Simulation summary

## NaNb4O5F (space group P4/mmm)
PET-OMAD-S (machine-learned potential) results
unit cell volume (11 atoms): 141.1 Å³

## intermetallic Pd26Al27 (space group Pm-3m)
DFT-r2SCAN results
unit-cell volume (53 atoms): 761.1 Å³

## Ag2CdGeSe4 (space group Pc)
DFT-HSE06 results
conventional cell volume (16 atoms): 428.0 Å³

## aluminum tantalum oxide AlTaO4 (space group I4_1/a)
DFT-PBE results
volume of the unit cell: 236.2 Å³
number of atoms in the cell: 24
volume per atom: 9.842 Å³

## black As
DFT (LDA) results
unit-cell volume (8 atoms): 169.3 Å³

## AlB3N2As2 (space group R3m)
DFT-PBEsol results
cell volume V (hexagonal axes, 24 atoms): 263.3 Å³

## intermetallic Ir2Ga2Sn (space group Pbcn)
DFT-r2SCAN results
conventional cell volume (Z = 8): 670.0 Å³

## intermetallic ZrTi2CuGa2 (space group I4/mmm)
DFT-r2SCAN results
volume of the unit cell: 384.2 Å³
number of atoms in the cell: 24

## Al2AsSb (space group R3m)
DFT-PBE results
volume of the unit cell (hexagonal axes): 320.9 Å³
number of atoms in the cell: 12

## francium potassium chloride FrKCl2 (space group R-3m)
mBEEF results
volume of the conventional unit cell (hexagonal axes): 462.6 Å³
number of atoms in the cell: 12

## intermetallic AgAu2CuIn2 (space group P3m1)
DFT-PBEsol results
unit cell volume: 105.2 Å³
number of atoms in the cell: 6

## Gd4O4(BO3)Cl (space group P21/c)
DFT-r2SCAN results
volume of the conventional unit cell (52 atoms): 760.2 Å³

## GeS2 (space group Pa-3)
PBE+D3(BJ) results
unit cell volume (12 atoms): 212.3 Å³
volume per atom: 17.69 Å³

## copper nickel oxide Cu3NiO4 (space group P-1)
r2SCAN+U results
volume of the unit cell: 725.8 Å³
number of formula units Z: 9
volume per atom: 10.08 Å³

## Ca(IO3)2 (space group P2_1)
r2SCAN+rVV10 results
cell volume V: 279.0 Å³
number of formula units Z: 2

## MgLa2TiO6 (space group C2/m)
r2SCAN+D3(BJ)-ATM results
volume of the unit cell: 241.2 Å³
number of formula units Z: 2

## ordered Mg0.25Cd0.75S0.5Se0.5 (space group R-3m)
HISS results
volume of the conventional unit cell (hexagonal axes): 498.3 Å³
number of atoms in the cell: 24

## tantalum boride TaB (space group I4_1/amd)
DFT-r2SCAN results
unit cell volume (Z = 8): 179.7 Å³

## NaIn3 (space group Fm-3m)
DFT (LDA) results
conventional cell volume (16 atoms): 381.6 Å³

## intermetallic RhCu (space group P-6m2)
DFT-PBE results
unit cell volume: 26.58 Å³
number of formula units Z: 1
volume per atom: 13.29 Å³

## TaSiGe (space group P4/nmm)
PET-OMAD-S (machine-learned potential) results
unit cell volume (6 atoms): 95.04 Å³
volume per atom: 15.84 Å³

## double perovskite Sr2InTaO6
DFT-HSE06 results
volume of the conventional unit cell: 267.6 Å³
number of atoms in the cell: 20
volume per atom: 13.38 Å³

## GeIn2Te4 (space group R-3m)
DFT (LDA) results
unit cell volume (hexagonal axes, 21 atoms): 586.0 Å³

## ruthenium iridium selenide RuIrSe4 (space group Pmn2_1)
r2SCAN+rVV10 results
unit-cell volume (Z = 8): 907.2 Å³
volume per atom: 18.90 Å³